Calculated properties

At the DFT-PBE level, Pb2ZnSeTe2 (space group I4mm) shows a unit cell volume of 359.9 Å³ and a number of atoms in the cell of 12.
According to SevenNet-l3i5 (machine-learned potential), Sn2GeSi9 (space group P3m1) has a unit cell volume of 276.2 Å³ and a number of formula units Z of 1.
According to HSE12s, Sc4AuCu2Cd (space group #166) has a unit cell volume (hexagonal axes, Z = 3) of 464.2 Å³.
At the DFT-r2SCAN level, BeB2ON2 (space group #36) shows a volume of the conventional unit cell of 150.5 Å³ and a number of formula units Z of 4.
According to PET-OMAD-S (machine-learned potential), Pb3S2Se (space group #63) has a unit-cell volume of 639.3 Å³ and a number of atoms in the cell of 24.
According to DFT-r2SCAN, Pt6AgZn10 (space group P-31m) has a volume of the conventional unit cell of 252.1 Å³, a number of atoms in the cell of 17 and a volume per atom of 14.83 Å³.
At the DFT (LDA) level, Ti3Cu4 (space group #139) shows a volume of the conventional unit cell of 182.4 Å³ and a number of atoms in the cell of 14.
According to DFT-r2SCAN, Li2O2 (space group Pnnm) has a unit cell volume of 71.04 Å³ and a number of atoms in the cell of 8.
At the PBE+D3(BJ) level, K4Ga4SSe7 (space group P3m1) shows a unit cell volume of 469.7 Å³ and a number of formula units Z of 1.
According to DFT (LDA), Pb3Cl4Br2 (space group #164) has a conventional cell volume (Z = 1) of 250.6 Å³ and a volume per atom of 27.84 Å³.
At the DFT-PBEsol level, BaSrZr2O6 (space group #225) shows a unit cell volume of 575.2 Å³ and a number of formula units Z of 4.
According to revPBE, α-diplatinum silicide has a unit cell volume of 96.27 Å³ and a number of formula units Z of 2.
According to DFT-r2SCAN, 2H-LiTaS2 (space group P63/mmc) has a cell volume of 125.4 Å³ and a number of atoms in the cell of 8.
At the PET-MAD-S 1.6+D3(BJ) (machine-learned potential) level, Ba2PtSe (space group #123) shows a unit cell volume (Z = 1) of 135.7 Å³.
According to PET-OMAD-S (machine-learned potential), ZnSiN2 (zinc silicon nitride) (space group #187) has a volume of the unit cell of 39.84 Å³ and a number of formula units Z of 1.
At the vdW-DF3-opt2 level, CaAl2S4 (space group R-3m) shows a conventional cell volume (hexagonal axes, 21 atoms) of 466.2 Å³.